SrCaPtCuAl4 in P1, triclinic; BEEF-vdW (remark: doubtful: it includes the strain energy of another functional's geometry); formation energy from the elements -0.52 eV atom⁻¹
melt-quenched amorphous Zr0.81Co0.19; DFT-r2SCAN (remark: a learned potential made the glass; this method failed its lab check); vibrational contribution to the thermal conductivity at room temperature 0.61 W m-1 K-1
O3-NaRhO2 in R-3m, interstitial O, in the growth that favours it most; r2SCAN with HSE06 band edges (remark: further charges may be stable); E_f(q = 0, E_F = E_VBM) 2.69 eV; E_f(q = -1, E_F = E_VBM) 5.70 eV; E_f(q = -2, E_F = E_VBM) 8.94 eV
Cu4ZrSe4 in I-42m; DFT-r2SCAN; magnetization M 0.00 μB/atom
BeAs2 in C2/c, monoclinic; DFT-r2SCAN; theoretical derivative of the smallest direct gap with respect to ln V -0.29 eV; bulk modulus (K) 76.8 GPa
alpha-stannous oxide, -2% uniaxial strain along [110]; optB88-vdW; lowest optical phonon frequency at Γ (imaginary shown as negative) 105.7 cm⁻¹
AgAuSn2Se4 in Fmm2, orthorhombic; DFT-HSE06; theoretical electronic band gap 0.00 eV
film of hexagonal Ti2AlC(0001) on Cu3Au-type NbIr3(111); r2SCAN+rVV10; work of interfacial separation 5.46 J/m2; shortest interatomic distance across the interface 2.49 Å; contact potential difference Φ(Ti2AlC) − Φ(NbIr3) -0.762 eV
Ti2Rh3 in I4/mmm; DFT-r2SCAN; volume 14.7 Å³/atom
Be2Si2BiAs3 in C2, monoclinic; SevenNet-l3i5 (machine-learned potential); VRH shear modulus G 27.37 GPa; Young's modulus E in the Hill approximation 71.38 GPa; Voigt-Reuss-Hill Poisson ratio ν_VRH 0.304; longitudinal sound speed in the polycrystalline material 4.435 km s⁻¹; polycrystalline transverse sound velocity 2.354 km s⁻¹; Debye temperature from elastic wave velocities 282.4 K
MnCoRuSn in Pmmm, orthorhombic; DFT-r2SCAN; lowest optical phonon frequency at Γ (imaginary shown as negative) 101.7 cm⁻¹
HfFeIrSn in F-43m, cubic; DFT-r2SCAN; largest sphere-integrated spin magnetic moment 2.18 Bohr magnetons
BaMg2MnSe4 in Cmcm, orthorhombic; DFT-HSE06; theoretical E_g^dir 2.70 eV
Ag2MgTiSe4 in I-4, tetragonal; r2SCAN with spin–orbit coupling (remark: The undoped crystal's own electrons and holes change the coefficient by 10 μV/K or more up to 10¹⁸ per cm³ at 900 K, and the second set's often at heavier doping and lower temperature too. Those values hang on the gap, and on giving electrons and holes the same relaxation time. r2SCAN usually makes a gap too narrow. HSE06 gives these bands a gap of 2.02 eV); intrinsic thermopower at 600 K 37 uV/K; intrinsic thermopower at 900 K -25 uV/K
C14H14BrFO in P1, triclinic; r2SCAN+rVV10; 45 component of the elastic stiffness tensor in Voigt notation -0.5 GPa; 46 component of the elastic stiffness tensor in Voigt notation -0.5 GPa; 56 component of the elastic stiffness tensor in Voigt notation -0.4 GPa
amorphous Al62Si38 oxynitride with 43% N; r2SCAN+rVV10 (remark: a learned potential made the glass); average Born effective charge of Al 2.73 e; average Born effective charge of N -2.25 e; average Born effective charge of O -1.93 e; average Born effective charge of Si 3.11 e
lanthanum magnesium titanate (La2MgTiO6) in P21/c, monoclinic, temperature: 300, mass of: Mg, mass: 65.4; Boltzmann equation in r2SCAN, with Mg's mass set to 65.4; share of κ_lat due to interband phonon tunnelling at room temperature (r2SCAN, Boltzmann equation, mass substitution on one element) 11.80 %; r2SCAN BTE 4ph share of heat-carrying phonon scattering at room temperature with mass substitution on one element 5.2 %; mean free path Λ_50 at which the normalized cumulative κ_lat reaches 0.5 (r²SCAN BTE, one element's mass modified, T = 300 K) 69.0 nm; a-axis lattice thermal conductivity κ_lat at room temperature with mass substitution on one element (r2SCAN, phonon BTE) 4.56 W m-1 K-1; b-direction κ_ph at room temperature from the Peierls–Boltzmann equation at the r²SCAN level, with one element assigned a different atomic mass 3.55 W m-1 K-1; κ_L along c at room temperature (r2SCAN BTE, mass of one atomic species changed) 4.42 W m-1 K-1
Na2CaMgF6 in P21/c, monoclinic; DFT-HSE06; theoretical electronic band gap 9.07 eV
Ti2Cu3Al in P63/mmc, hexagonal; DFT-r2SCAN; absorptive part of the interband relative permittivity at 0.5 eV 71; absorptive part of the interband relative permittivity at 0.75 eV 59; absorptive part of the interband relative permittivity at 1 eV 42; absorptive part of the interband relative permittivity at 1.25 eV 33; absorptive part of the interband relative permittivity at 1.5 eV 25; absorptive part of the interband relative permittivity at 2 eV 18
K4CaSnSe2Te2 in Pm, monoclinic; r2SCAN+rVV10+SOC; formation energy from the elements -1.16 eV atom⁻¹
Cs2HgO2 in I4/mmm, tetragonal; r2SCAN+rVV10; Cs 5p orbital occupancy per atom 5.9; band center ε_5p − E_VBM of occupied Cs states -7.73 eV; Hg 5d orbital occupancy per atom 9.6; band center ε_5d − E_VBM of occupied Hg states -6.51 eV; O 2p orbital occupancy per atom 5.2; band center ε_2p − E_VBM of occupied O states -1.34 eV
BiSb7Te12 in C2/m, monoclinic; r2SCAN+rVV10; volume 33.1 Å³/atom
TlAg3MnSe4 in P-43m; r2SCAN+rVV10; Tl-site V_zz 0.00 ×10²¹ V/m²; Ag-site V_zz -2.22 ×10²¹ V/m²; Ag quadrupolar asymmetry parameter η_Q 0.00; Mn-site V_zz 0.00 ×10²¹ V/m²; Se-site V_zz 7.20 ×10²¹ V/m²; Se quadrupolar asymmetry parameter η_Q 0.00
BiMgO3 in P21/c, monoclinic; DFT-r2SCAN; energy above the convex hull 117 meV/atom; cohesive energy 4.24 eV atom⁻¹; ρ 7.30 g/cm^3; formation energy with SOC -1.638 eV atom⁻¹
AgZnGaF6 in P-31c, trigonal; DFT-r2SCAN; Bader partial charge averaged over Ag sites 0.84 e; Bader partial charge averaged over Zn sites 1.52 e; Bader partial charge averaged over Ga sites 2.19 e; Bader partial charge averaged over F sites -0.76 e
TiVMoSe4 in Cm, monoclinic; DFT-HSE06; theoretical E_g^dir 0.39 eV
Sr2CrNpS6 in P21/c, monoclinic; DFT-r2SCAN; magnitude of the Cr spin magnetic moment with spin-orbit coupling 2.69 Bohr magnetons; magnitude of the Np spin magnetic moment with spin-orbit coupling 2.21 Bohr magnetons; spin contribution to the total magnetic moment with SOC 4.90 μB per formula unit
Fe3GaAl in R-3m, rhombohedral; DFT-r2SCAN; spectral width of the indefinite-permittivity range 0.00 eV; average interband contribution to Im(ε) in the 800–2500 nm range 35
KLiPuO3 in P21/m, monoclinic; r2SCAN+U; E_VBM − E_VBM(opposite spin) 1.68 eV; width of the fully spin-polarized energy window above the CBM 1.21 eV
La4Ni3Zn in Pmm2, orthorhombic; DFT-r2SCAN; lightness (L*) 80; colour parameter a* 0.00; b* 0.00; C* (CIELAB color) 0.00
SrLaMg2Ni in P4/mmm, tetragonal; DFT-r2SCAN; spectral reflectance R(λ) at 450 nm 49 %; spectral reflectance R(λ) at 550 nm 48 %; spectral reflectance R(λ) at 633 nm 51 %; spectral reflectance R(λ) at 650 nm 51 %
fluorite-type strontium dichloride; r2SCAN+rVV10; magnetization M 0.00 μB/atom